DFT results

| Compound | Symmetry | Functional | Result |
|---|---|---|---|
| YCu | #221 | DFT (r2SCAN) | unscreened free-electron (Drude) plasma energy 5.35 eV; lowest plasmon excitation energy 10.34 eV; −ε′/ε″ (633 nm) 0.61; solar absorptance of an opaque sample 38 %; visible transmittance T_vis at a film thickness of 10 nm 51 %; avg. Im ε_inter for λ from 800 to 2500 nm 29 |
| Ti2Ag3 | P4/nmm | DFT (r2SCAN) | unscreened free-electron (Drude) plasma energy 2.89 eV; smallest principal Drude plasma energy ħω_p 1.76 eV; lowest plasmon excitation energy 10.76 eV; −ε′/ε″ (633 nm) 0.15; solar absorptance of an opaque sample 45 %; visible transmittance T_vis at a film thickness of 10 nm 27 % |
| HfNbSn4 | #140 | DFT (r2SCAN) | unscreened free-electron (Drude) plasma energy 3.58 eV; smallest principal Drude plasma energy ħω_p 3.01 eV; lowest plasmon excitation energy 15.70 eV; solar absorptance of an opaque sample 43 %; visible transmittance T_vis at a film thickness of 10 nm 20 %; width of the hyperbolic region 0.00 eV |
| NiPt4Al | #65 | DFT (r2SCAN) | unscreened free-electron (Drude) plasma energy 5.67 eV; smallest principal Drude plasma energy ħω_p 4.50 eV; lowest plasmon excitation energy 16.58 eV; −ε′/ε″ (633 nm) 0.43; solar absorptance of an opaque sample 31 %; visible transmittance T_vis at a film thickness of 10 nm 18 % |
| V2Ru5P | #55 | DFT (r2SCAN) | unscreened free-electron (Drude) plasma energy 2.53 eV; smallest principal Drude plasma energy ħω_p 2.29 eV; lowest plasmon excitation energy 18.33 eV; solar absorptance of an opaque sample 36 %; visible transmittance T_vis at a film thickness of 10 nm 8 %; width of the hyperbolic region 0.00 eV |
| Sr2MgPd2 | Fdd2 | DFT (r2SCAN) | unscreened free-electron (Drude) plasma energy 3.28 eV; smallest principal Drude plasma energy ħω_p 3.02 eV; lowest plasmon excitation energy 6.53 eV; −ε′/ε″ (633 nm) 0.91; solar absorptance of an opaque sample 38 %; visible transmittance T_vis at a film thickness of 10 nm 49 % |
| Zr4AuAs | P4/mcc | DFT (r2SCAN) | unscreened free-electron (Drude) plasma energy 3.21 eV; smallest principal Drude plasma energy ħω_p 2.63 eV; lowest plasmon excitation energy 15.92 eV; −ε′/ε″ (633 nm) 0.07; solar absorptance of an opaque sample 40 %; visible transmittance T_vis at a film thickness of 10 nm 22 % |
| Ca3LaPt4 | P4/mmm | DFT (r2SCAN) | unscreened free-electron (Drude) plasma energy 4.74 eV; smallest principal Drude plasma energy ħω_p 4.50 eV; lowest plasmon excitation energy 10.73 eV; −ε′/ε″ (633 nm) 0.53; solar absorptance of an opaque sample 40 %; visible transmittance T_vis at a film thickness of 10 nm 30 % |
| TaNb2W | #10 | DFT (r2SCAN) | unscreened free-electron (Drude) plasma energy 7.51 eV; smallest principal Drude plasma energy ħω_p 7.08 eV; lowest plasmon excitation energy 10.35 eV; −ε′/ε″ (633 nm) 0.06; solar absorptance of an opaque sample 33 %; visible transmittance T_vis at a film thickness of 10 nm 21 % |
| Mo3IrB3 | Cmcm | DFT (r2SCAN) | unscreened free-electron (Drude) plasma energy 3.90 eV; smallest principal Drude plasma energy ħω_p 3.57 eV; −ε′/ε″ (633 nm) 0.18; solar absorptance of an opaque sample 36 %; visible transmittance T_vis at a film thickness of 10 nm 17 %; width of the hyperbolic region 0.00 eV |
| ScZr3Rh4 | #47 | DFT (r2SCAN) | unscreened free-electron (Drude) plasma energy 5.79 eV; smallest principal Drude plasma energy ħω_p 5.08 eV; lowest plasmon excitation energy 11.36 eV; −ε′/ε″ (633 nm) 0.25; solar absorptance of an opaque sample 41 %; visible transmittance T_vis at a film thickness of 10 nm 43 % |
| Cu3Au-type LiAu3 | - | DFT (r2SCAN) | unscreened free-electron (Drude) plasma energy 6.62 eV; −ε′/ε″ (633 nm) 3.5; solar absorptance of an opaque sample 22 %; visible transmittance T_vis at a film thickness of 10 nm 53 %; avg. Im ε_inter for λ from 800 to 2500 nm 51 |
| Rh4Ir5 | #139 | DFT (r2SCAN) | unscreened free-electron (Drude) plasma energy 7.99 eV; −ε′/ε″ (633 nm) 0.76; solar absorptance of an opaque sample 18 %; visible transmittance T_vis at a film thickness of 10 nm 8 %; width of the hyperbolic region 0.00 eV; avg. Im ε_inter for λ from 800 to 2500 nm 68 |
| Sc3SnN | #65 | DFT (r2SCAN) | unscreened free-electron (Drude) plasma energy 2.66 eV; smallest principal Drude plasma energy ħω_p 2.28 eV; lowest plasmon excitation energy 14.67 eV; solar absorptance of an opaque sample 54 %; visible transmittance T_vis at a film thickness of 10 nm 30 %; width of the hyperbolic region 0.00 eV |
| La2AuN | #62 | r2SCAN+rVV10 | unscreened free-electron (Drude) plasma energy 1.95 eV; smallest principal Drude plasma energy ħω_p 1.52 eV; lowest plasmon excitation energy 11.35 eV; solar absorptance of an opaque sample 53 %; visible transmittance T_vis at a film thickness of 10 nm 58 %; width of the hyperbolic region 0.00 eV |
| TmMgSn | #139 | DFT (r2SCAN) | unscreened free-electron (Drude) plasma energy 3.24 eV; smallest principal Drude plasma energy ħω_p 2.25 eV; lowest plasmon excitation energy 13.85 eV; solar absorptance of an opaque sample 50 %; visible transmittance T_vis at a film thickness of 10 nm 26 %; width of the hyperbolic region 0.00 eV |
| La3Ni2Sn7 | #65 | DFT (r2SCAN) | unscreened free-electron (Drude) plasma energy 2.83 eV; smallest principal Drude plasma energy ħω_p 1.85 eV; lowest plasmon excitation energy 13.30 eV; solar absorptance of an opaque sample 40 %; visible transmittance T_vis at a film thickness of 10 nm 22 %; width of the hyperbolic region 0.00 eV |
| Y2FeB | #160 | r2SCAN+rVV10 | unscreened free-electron (Drude) plasma energy 2.51 eV; smallest principal Drude plasma energy ħω_p 1.64 eV; lowest plasmon excitation energy 7.35 eV; −ε′/ε″ (633 nm) 0.06; solar absorptance of an opaque sample 43 %; visible transmittance T_vis at a film thickness of 10 nm 26 % |
| YCu6Si2 | #123 | DFT (r2SCAN) | unscreened free-electron (Drude) plasma energy 5.72 eV; smallest principal Drude plasma energy ħω_p 5.57 eV; lowest plasmon excitation energy 15.34 eV; −ε′/ε″ (633 nm) 0.72; solar absorptance of an opaque sample 35 %; visible transmittance T_vis at a film thickness of 10 nm 38 % |
| Y2Cu2Ga | C2/c | DFT (r2SCAN) | unscreened free-electron (Drude) plasma energy 2.77 eV; smallest principal Drude plasma energy ħω_p 2.46 eV; lowest plasmon excitation energy 13.13 eV; −ε′/ε″ (633 nm) 0.59; solar absorptance of an opaque sample 38 %; visible transmittance T_vis at a film thickness of 10 nm 34 % |
| Sc4GeTe3 | #139 | DFT (r2SCAN) | unscreened free-electron (Drude) plasma energy 3.58 eV; smallest principal Drude plasma energy ħω_p 2.48 eV; lowest plasmon excitation energy 16.80 eV; solar absorptance of an opaque sample 60 %; visible transmittance T_vis at a film thickness of 10 nm 41 %; width of the hyperbolic region 0.00 eV |
| MnRu3 | #194 | DFT (r2SCAN) | unscreened free-electron (Drude) plasma energy 5.43 eV; smallest principal Drude plasma energy ħω_p 5.27 eV; lowest plasmon excitation energy 10.25 eV; solar absorptance of an opaque sample 32 %; visible transmittance T_vis at a film thickness of 10 nm 7 %; width of the hyperbolic region 0.00 eV |
| MgIr2Ge | #63 | DFT (r2SCAN) | unscreened free-electron (Drude) plasma energy 5.07 eV; smallest principal Drude plasma energy ħω_p 2.73 eV; lowest plasmon excitation energy 21.79 eV; −ε′/ε″ (633 nm) 0.15; solar absorptance of an opaque sample 42 %; visible transmittance T_vis at a film thickness of 10 nm 30 % |
| Sr2Rh4CuSn3 | #115 | DFT (r2SCAN) | unscreened free-electron (Drude) plasma energy 3.28 eV; smallest principal Drude plasma energy ħω_p 2.55 eV; lowest plasmon excitation energy 12.51 eV; −ε′/ε″ (633 nm) 0.19; solar absorptance of an opaque sample 41 %; visible transmittance T_vis at a film thickness of 10 nm 30 % |
| La5Ge5Si2 | #12 | DFT (r2SCAN) | unscreened free-electron (Drude) plasma energy 2.73 eV; smallest principal Drude plasma energy ħω_p 2.00 eV; lowest plasmon excitation energy 13.73 eV; solar absorptance of an opaque sample 46 %; visible transmittance T_vis at a film thickness of 10 nm 23 %; width of the hyperbolic region 0.00 eV |
| Pt5ZnBi | #123 | DFT (r2SCAN) | unscreened free-electron (Drude) plasma energy 4.28 eV; lowest plasmon excitation energy 22.50 eV; −ε′/ε″ (633 nm) 0.31; solar absorptance of an opaque sample 32 %; visible transmittance T_vis at a film thickness of 10 nm 14 %; width of the hyperbolic region 0.00 eV |
| Ca4Pd2Au5 | #10 | DFT (r2SCAN) | unscreened free-electron (Drude) plasma energy 4.77 eV; smallest principal Drude plasma energy ħω_p 4.24 eV; lowest plasmon excitation energy 10.00 eV; −ε′/ε″ (633 nm) 0.39; solar absorptance of an opaque sample 41 %; visible transmittance T_vis at a film thickness of 10 nm 39 % |
| Ag2SnSbS4 | #31 | r2SCAN+rVV10 | unscreened free-electron (Drude) plasma energy 3.32 eV; smallest principal Drude plasma energy ħω_p 3.03 eV; lowest plasmon excitation energy 17.45 eV; solar absorptance of an opaque sample 55 %; visible transmittance T_vis at a film thickness of 10 nm 32 %; width of the hyperbolic region 0.00 eV |
| MgRh4Sn6 | #121 | DFT (r2SCAN) | unscreened free-electron (Drude) plasma energy 2.98 eV; smallest principal Drude plasma energy ħω_p 2.20 eV; lowest plasmon excitation energy 14.98 eV; solar absorptance of an opaque sample 52 %; visible transmittance T_vis at a film thickness of 10 nm 23 %; width of the hyperbolic region 0.00 eV |
| Hf6CoSb2 | #189 | DFT (r2SCAN) | unscreened free-electron (Drude) plasma energy 3.35 eV; smallest principal Drude plasma energy ħω_p 1.64 eV; lowest plasmon excitation energy 18.33 eV; solar absorptance of an opaque sample 46 %; visible transmittance T_vis at a film thickness of 10 nm 25 %; width of the hyperbolic region 0.00 eV |
| GaMo3Te3 | #176 | r2SCAN+rVV10 | unscreened free-electron (Drude) plasma energy 1.59 eV; smallest principal Drude plasma energy ħω_p 0.21 eV; lowest plasmon excitation energy 0.57 eV; threshold photon energy ħω_ib for interband absorption 1.14 eV; extent of the optically clear region above the plasmon energy 0.56 eV; solar absorptance of an opaque sample 52 % |
| RbEuS2 | #166 | r2SCAN+rVV10 | unscreened free-electron (Drude) plasma energy 1.22 eV; smallest principal Drude plasma energy ħω_p 0.33 eV; lowest plasmon excitation energy 9.44 eV; solar absorptance of an opaque sample 85 %; visible transmittance T_vis at a film thickness of 10 nm 86 %; width of the hyperbolic region 0.15 eV |